Computed values

According to GGA-PBEsol, HgScAu2Si2 (P-6m2) (+3% biaxial strain in the (0001) plane) has a minimum optical phonon frequency ω_min at the Γ point (imaginary modes negative) of 61.48 1/cm.